We ran r²SCAN on MnPd₄Pt (P2/m, monoclinic) (remark: metallic, and in good metals electrons carry most of the heat) and found that its ratio of bulk to shear moduli (K/G) is 3.04, its longitudinal sound velocity vL is 4.57 km/s, its shear-wave speed cs is 2.19 km/s, its mean sound velocity vm is 2.46 km/s, its ΘD is 297 K and its minimum lattice thermal conductivity is 0.82 W/m·K. We ran r2SCAN+U on Mg15Ni16CrO32 (I4/mmm) and found that its heat of formation is -2.11 eV/atom. We ran r2SCAN+U on Sr₆YFe(BO₃)₆ (R-3, rhombohedral) and found that its first-order pressure coefficient of the electronic gap is 14.4 meV/GPa, its computed volume deformation potential of the band gap aV is -1.24 eV, its computed derivative of the smallest direct gap with respect to ln V is -2.23 eV, its d ln M/d ln V is 0.01 and its bulk modulus under hydrostatic loading is 86.3 GPa. We ran r2SCAN + spin-orbit coupling on n-type carriers in Cu₂GaAlS₄ (I-42m, tetragonal) and found that its Seebeck coefficient at 900 K and a carrier concentration of 1e+18 cm⁻³ is -493 μV/K, its Seebeck coefficient at 900 K and a carrier concentration of 1e+19 cm⁻³ is -302 μV/K and its Seebeck coefficient at 900 K and a carrier concentration of 1e+20 cm⁻³ is -160 μV/K. We ran r2SCAN+rVV10 with HSE06 band edges on a Tm-on-Dy substitution (TmDy) in RbDyS₂ (R-3m, rhombohedral) (growth conditions giving the lowest defect formation energy) and found that its formation energy with the Fermi level at midgap is 0.02 eV. We ran r²SCAN on CoPt₇ (Fm-3m, cubic) and found that its Raman efficiency of the strongest peak is 0 ×10⁻⁹ per cm per sr and its Raman scattering efficiency integrated over the whole spectrum is 0 ×10⁻⁹ per cm per sr. When Sc₂NiCuGa₄ (Amm2, orthorhombic) is calculated with r²SCAN, the average Sc Bader charge is 1.53 e, the average Ni Bader charge is -0.87 e, the average Cu Bader charge is -0.78 e and the average Ga Bader charge is -0.36 e. We ran r²SCAN on Pr₈C₈Cl₅ (P2₁/c, monoclinic) and found that its 5d orbital population per Pr atom (occupied states) is 1.9, its centre of gravity of the occupied Pr 5d states with respect to the Fermi energy is -3.39 eV, its 2p orbital population per C atom (occupied states) is 3.0, its centre of gravity of the occupied C 2p states with respect to the Fermi energy is -4.51 eV, its 3p orbital population per Cl atom (occupied states) is 5.4 and its centre of gravity of the occupied Cl 3p states with respect to the Fermi energy is -6.07 eV. When ZnAu₂O₄ (I4₁/a, tetragonal) is calculated with HSE06, the ε∞ is 6.68, the RI is 2.58, the birefringence Δn is 0.263, the reflectance in the transparent region below the gap is 0.195 and the αe is 13.1 Å³ per formula unit. When holes in Sc2O2(SeO3) (P21/c) is calculated with HSE06 + spin-orbit coupling (remark: The holes are so heavy that they may hop rather than move in bands, which the calculation assumes), the Seebeck coefficient at 900 K and a carrier concentration of 1e+18 cm⁻³ is 834 μV/K, the Seebeck coefficient at 900 K and a carrier concentration of 1e+19 cm⁻³ is 635 μV/K, the Seebeck coefficient at 900 K and a carrier concentration of 1e+20 cm⁻³ is 437 μV/K and the Seebeck coefficient at 900 K and a carrier concentration of 1e+21 cm⁻³ is 241 μV/K. We ran PBEsol+DMFT at 600 K with a fixed double counting, paramagnetic on Fe₇Pd₄Ga (P-3m1, trigonal) (double counting: fixed, bands: pbesol, kelvin: 600) and found that its paramagnetic DMFT band gap is 0.0 eV, its largest long-lived local moment of the paramagnet along a single axis from dynamical mean-field theory is 2.73 Bohr magnetons and its maximum DMFT instantaneous local moment √⟨m_z²⟩ is 2.87 Bohr magnetons. When MnNi₂PdPt (P2₁/m, monoclinic) is calculated with r²SCAN, the magnetic moment is 1.22 μB/atom. We ran r2SCAN + spin-orbit coupling on LaAgO₃ (Pbcm, orthorhombic) (remark: The undoped crystal's own electrons and holes change the coefficient by 10 μV/K or more up to 10¹⁸ per cm³ at 900 K, and the second set's often at heavier doping and lower temperature too. Those values hang on the gap, and on giving electrons and holes the same relaxation time. r2SCAN usually makes a gap too narrow) and found that its intrinsic a-axis conductivity per unit relaxation time (σa/τ) at T = 900 K is 0.00058 ×10¹⁸ per Ω m s and its σc/τ (undoped, 900 K) is 0.0021 ×10¹⁸ per Ω m s. When Sc2BiSe (R-3m) is calculated with r²SCAN, the shortest Sc–Se distance is 2.78 Å and the shortest Sc–Bi distance is 2.96 Å. We ran TM on BaAu (P6₃/mmc, hexagonal) (in the BaIr lattice) and found that its D(E) averaged from about 0.2 eV below to about 0.2 eV above EF is 0.765 states/eV per atom and its average vF is 4.046 10⁵ m/s. We ran r2SCAN+rVV10 and PBEsol+U on AgCrP2Se6 (C2) and found that its elastic modulus c11 is 95.5 GPa, its elastic modulus c12 is 37.8 GPa, its elastic modulus c13 is 7.9 GPa, its elastic modulus c22 is 96.9 GPa, its elastic modulus c23 is 9.0 GPa and its elastic modulus c33 is 32.9 GPa. When a Br-on-Se substitution (BrSe) in Ag₃NO₃Se (R3c, rhombohedral) (substitution level 1/4) is calculated with WC (remark: doubtful), the total magnetization of the cell is 0.001 Bohr magnetons and the maximum spin magnetic moment on a single atom is 0.000 Bohr magnetons. We ran r²SCAN on Sr₃RhAmO₆ (R-3c, rhombohedral) and found that its distance to the convex hull is 30 meV/atom, its cohesive energy Ec is 5.38 eV/atom, its calculated density is 7.31 g/cc and its formation enthalpy with spin-orbit coupling is -2.650 eV/atom. When ε-Au₃In (uniaxial strain ε = -1% along [001]) is calculated with PBEsol, the min. optical phonon freq. at Γ (imag. as negative) is 48.07 cm^-1. When a Ba-on-K substitution (BaK) in KLi₄NbO₅ (P-1, triclinic) is calculated with r2SCAN with HSE06 band edges, the PL FWHM (300 K, hole capture, initial charge 0) is 0.58 eV. We ran r2SCAN+U+rVV10 on Na2HgMnBr6 (R3) and found that its distance to the convex hull is 47 meV/atom, its calculated density is 4.67 g/cc and its formation enthalpy with spin-orbit coupling is -1.208 eV/atom. When Pt3Au5 (P2/m) is calculated with r²SCAN, the mean imaginary part of the interband dielectric function from 800 to 2500 nm is 32. We ran r2SCAN+rVV10 on La₃CoBi (I4/mcm, tetragonal) and found that its ρλ figure of merit along the worst transport axis is 33.6 ×10⁻¹⁶ Ω m². We ran PBEsol on ZrPdGe (P-6m2, hexagonal) and found that its D(E) averaged from about 0.2 eV below to about 0.2 eV above EF is 0.426 states/eV per atom, its average vF is 4.874 10⁵ m/s, its Voigt–Reuss–Hill shear modulus is 71.76 GPa, its VRH-averaged elastic modulus E is 187.1 GPa, its stiffness matrix element C11 is 291.1 GPa and its stiffness matrix element C12 is 133.9 GPa. When Sc3Cu2Ga4 (C2/m) is calculated with r²SCAN, the CIE 1976 lightness is 74, the CIELAB red-green coordinate a* is 4, the CIELAB b* (+ yellow, − blue) is 4 and the C* is 6. When Ca₂MgS₃ (Immm, orthorhombic) is calculated with r²SCAN, the maximum polar LO phonon wavenumber is 375 cm^-1. We ran r2SCAN+rVV10 on cubic Pd₁₃Te₃(100) deposited on cubic YNiBi(100) and found that its closest atomic contact across the interface is 2.51 Å and its interfacial dipole shift is 1.09 eV. When NaV(SO₄)₂ (R-3, rhombohedral) is calculated with r2SCAN+U, the heat of formation is -1.92 eV/atom. We ran r²SCAN on the neutral Sb vacancy (VSb) (8-fold site) in YbMnSb₂ (P4/nmm, tetragonal) (relative to the pure elements, supercell of 32 atoms) and found that its defect formation energy is 1.13 eV. We ran SCAN on AlB2-type lutetium diboride (remark: doubtful: it includes the strain energy of another functional's geometry) and found that its heat of formation is -0.74 eV/atom. When the Se 3d core level of 2H-WSe2 (P63/mmc) (reference: 2H-NbSe2, in space group 194) is calculated with r²SCAN, the binding energy with respect to the top of the valence band is 54.19 eV, the ΔBE is 1.09 eV, the initial-state shift is 0.65 eV and the relaxation contribution to the binding energy shift is 0.44 eV. When Fm-3m Au(111) on Fd-3m LuIr2(111) is calculated with r2SCAN+rVV10, the ideal work of separation (W_sep) is 3.76 J/m^2, the closest atomic contact across the interface is 2.74 Å and the contact potential Vc is 1.09 eV.